ZrVS3Se in P3m1 by SCAN+rVV10 → formation enthalpy -1.3 eV per atom
YLuO₃ (112̄0) surface in R3c, No. 161, 8.5 Å thick by DFT-r2SCAN → surface energy γ 1.4 J/m^2
Cu₆SnWS₈ in P4̄m2, No. 115 by DFT-r2SCAN → g(EF) 0.029 per eV per atom
Sc₈Fe₃RuPd₄ in I4/mmm, No. 139, +1% [001] uniaxial strain by DFT-r2SCAN → calculated VBM–CBM gap 0.0 eV
La3TaO7 in P-1, holes by HSE06+SOC (remark: The holes are so heavy that they may hop rather than move in bands, which the calculation assumes) → highest power factor normalised by the relaxation time at 300 K 11 ×10¹⁰ W/(m K² s), highest power factor normalised by the relaxation time at 600 K 13 ×10¹⁰ W/(m K² s), highest power factor normalised by the relaxation time at 900 K 13 ×10¹⁰ W/(m K² s)
BaSrPdAg in Amm2 by DFT-PBEsol (remark: without LO-TO splitting) → maximum zone-center phonon frequency (no LO-TO splitting) 126 cm^-1
Ge₃SnC₄ in Pm, No. 6 by DFT-PBEsol → formation enthalpy 0.8 eV per atom
Ta₂NbS₆ in P3̄1m, No. 162 by r2SCAN+D4 → theoretical density 6.04 g cm⁻³, decomposition energy ΔEd (compound minus competing phases) 29 meV atom⁻¹, density of states at the Fermi level 0.57 per eV per atom
C4H12Cl2CuN20 in P4nc by DFT-HSE06 → calculated minimum direct band gap 3.75 eV
YMn₂B₆ in Immm, No. 71 by DFT-PBEsol → magnetic moment per atom 0.1 Bohr magnetons per atom
NiPt₆Ge in Fmmm, No. 69 by DFT-r2SCAN → Ni-3d N(EF) per eV per Ni atom 0.86, Pt-5d N(EF) per eV per Pt atom 0.72, Ge-4s N(EF) per eV per Ge atom 0.078, Ge-4p N(EF) per eV per Ge atom 0.16
WC-type MoC by DFT-r2SCAN → formation enthalpy -0.2 eV per atom [observed: formation enthalpy = -8.4 kJ/mol, or -0.0435 eV/atom (simple hexagonal, 298 K)]
YAu₃ in Pm3̄n, No. 223 by DFT-HSE06 → calculated fundamental gap including spin–orbit effects 0.00 eV
Ac₃NpP₂N₈ in P3̄m1, No. 164 by DFT-r2SCAN → elastic stiffness constant C11 213 GPa, elastic stiffness constant C12 139 GPa, elastic stiffness constant C13 82.7 GPa, elastic stiffness constant C33 344 GPa, elastic stiffness constant C44 38.5 GPa, elastic stiffness constant C14 23.8 GPa
Ti8C4O3 in C2/m, Si substituting for C (site 3 of 3), 1 in 8 by HSEsol → average DOS within approximately ±0.4 eV of the Fermi level 0.329 states/eV per atom
ScPb₂NbO₆ in Amm2, No. 38 by MACE-MPA-0 (machine-learned potential) → mean atomic volume 15 Å3/atom